With r2SCAN+rVV10, we obtain for Zn₂InAsSe₂ [P3m1, #156] a power loss per hot electron to polar optical phonons of 0.382 eV/ps, a polar optical phonon (POP) emission time τ_em for hot electrons of 50.3 fs, a hot-electron effective mass of 0.109 m_0, a hot-hole −dE/dt from polar LO-phonon emission of 0.915 eV/ps, a hot-hole Fröhlich scattering time for phonon emission of 21.2 fs and a m* of hot holes of 0.727 m_0. Calculations on potassium gold arsenide (K₃Au₃As₂) [R3̄m, #166] with r2SCAN+rVV10 yield a power loss per hot electron to polar optical phonons of 0.359 eV/ps, a polar optical phonon (POP) emission time τ_em for hot electrons of 22.0 fs, a hot-electron effective mass of 0.281 m_0, a hot-hole −dE/dt from polar LO-phonon emission of 0.530 eV/ps, a hot-hole Fröhlich scattering time for phonon emission of 14.8 fs and a m* of hot holes of 0.762 m_0. With r²SCAN, we obtain for rubidium copper palladium telluride (RbCuPdTe₅) [P2₁/m, #11] a power loss per hot electron to polar optical phonons of 0.240 eV/ps, a hot-electron effective mass of 1.091 m_0 and a 1/ε_∞ − 1/ε_0 entering the cooling rate of 0.0306.